Calculated properties

Crystal	Symmetry	Functional	Result
monoclinic Rh4Sn3P	Pm	r2SCAN meta-GGA	optical dielectric constant (real part, 633 nm) 5.3; imaginary part of the dielectric constant at a wavelength of 633 nm 21
cubic Ra2EuWO6	Fm-3m	r2SCAN meta-GGA	interband imaginary permittivity ε″ at 3 eV 0.02; interband imaginary permittivity ε″ at 5 eV 7.3
monoclinic Mg4NiO5	C2/m	r²SCAN+U	convex hull distance ΔE_hull 6 meV atom⁻¹; calculated density 4.23 g/cm^3
monoclinic Ba4SnTeI2	P2/m	r²SCAN+rVV10	electronic density of states N(E_F) with SO coupling 0.13 per eV per atom